First-principles data

## tetragonal Ba₂MoO₆Ti [I4/mmm, #139]
r2SCAN+U results
dE_g/dP: -12.7 meV/GPa
calculated slope of E_g versus the natural logarithm of volume: 2.24 eV
calculated volume deformation potential of the minimum direct band gap: 1.70 eV
volume dependence of the magnetic moment, ∂ln m/∂ln V: 0.45
B: 176 GPa

## face-centered cubic hafnium
r2SCAN results
ΔE_f: 0.09 eV/atom